Calculated properties

Within r²SCAN with spin-orbit coupling, antifluorite K2PtBr6 is found to have a valley splitting Δv of the valence band edge at the r²SCAN level of 0.000 meV.